Computed values

PBEsol predicts that tetragonal RhPtW (space group P4/nmm, tetragonal) has a cell volume V (6 atoms) of 88.52 Å³ and a volume per atom of 14.75 Å³.
r2SCAN predicts that hexagonal Mo2WN3 (space group P63/mmc, hexagonal) has a cell volume V of 120.6 Å³ and a number of formula units Z of 2.